{"formula": "cubic NiO", "xc": "DFT-PBE", "remark": "not the ground state", "cell volume V [Å³]": 76.18, "number of formula units Z": 4}